According to r²SCAN+rVV10, Mg2SnSiP4 (space group Pc) has a shear modulus of 32 GPa and a Young modulus of 85 GPa.

According to r²SCAN+D4, LuSeH (space group P-6m2) has an εs of 14.2.

At the DFT (r2SCAN) level, HfFe (space group Cmcm) shows a magnetization μ_0M (r2SCAN) of 0.00 T.

According to PET-OMAD-S (machine-learned potential), Ag2AlGaSSe3 (space group P1) (remark: without LO-TO splitting) has a highest phonon wavenumber at q = 0 (without LO–TO splitting) of 401 1/cm.